r2SCAN+U gives Ca2Mo3O8 (P6_3mc, No. 186) a magnetic moment of 0.00 μ_B/atom.